Calculated properties

* rhombohedral perovskite HgTiO₃ (R3̄c, No. 167): r2SCAN (remark: has imaginary modes; without LO-TO splitting) highest zone-center phonon frequency 759 cm-1
* KMgHgCl₅ (C2/c, No. 15): r2SCAN+rVV10 energy above hull 49 meV/atom, cohesive energy 2.96 eV/atom, density 3.45 g/cm³, formation energy with spin-orbit coupling -1.699 eV/atom
* SbB₃O₆ (C2, No. 5): BSE on r2SCAN linear dichroism of the O K edge 2.11 Mb, depth of the O K edge's first peak under the conduction band by the Bethe-Salpeter equation 1.7 eV
* FeTi₂O₅ (P1̄, No. 2): r2SCAN+rVV10 largest spin moment on one atom 3.602 μB
* KCoB4O6F3 (P21/c): r2SCAN+U quadrupole coupling size (Co) 98.6 MHz, highest NQR line (Co) 20.9 MHz
* Ba2Ag2NpS5 (C2/m), 237Np Mössbauer spectrum: r2SCAN+rVV10 isomer shift against NpAl2 (Np) 1 mm/s
* ScWN₃ (P2₁/m, No. 11): r2SCAN highest phonon frequency 998 cm-1, highest longitudinal phonon frequency at gamma 977 cm-1, mean phonon frequency 417 cm-1, Debye temperature of the mean phonon frequency 801 K, widest phonon gap 0 cm-1, zero point energy 77.6 meV/atom
* Z-phase TaCrN (P4/nmm), +1% biaxial strain in the (100) plane, other dimensions held: HSE06 (remark: without LO-TO splitting) highest zone-center phonon frequency 593 cm-1
* CuMn₄PaS₈ (R3m, No. 160): r2SCAN sizes of spin moments (with spin-orbit coupling, Mn) 3.99 μB, net spin moment (with spin-orbit coupling) 8.00 μB per formula unit
* CsLiRuF₆ (P312, No. 149): r2SCAN magnetisation 0.15 T
* ordered La₂Mg₀.₅Zn₀.₅ (P4/mmm, No. 123): r2SCAN magnetisation 0.10 T, spin polarisation at Fermi level 18 %
* LaAgOS (P4/nmm, No. 129), S vacancy, at the chemical potential limit most favorable to the defect: r2SCAN with HSE06 band edges (remark: further charges may be stable; The perfect crystal gains by a distortion that a defect or a carrier set off in another calculation, so it is probably unstable at 0 K, and these numbers are for the undistorted form) formation energy with Fermi level at valence band top (charge +2) 0.03 eV, formation energy with Fermi level at valence band top (charge +1) 0.87 eV, formation energy with Fermi level at valence band top (charge 0) 1.71 eV
* Zr₄In₃ (P6/mmm, No. 191): r2SCAN formation energy -0.4 eV/atom
* K₃SnF₉ (C2/c, No. 15): r2SCAN electrons per atom (filled shells, F 2p) 5.5, band centre from the valence band top (filled shells, F 2p) -1.12 eV
* AgOsCl₆ (P4₂/m, No. 84): r2SCAN largest spin moment within a sphere 1.55 μB, best other order less best altermagnet -22 meV per magnetic atom
* Cs2CaH4 (I4/mmm): HSE06 calculated band gap 4.1 eV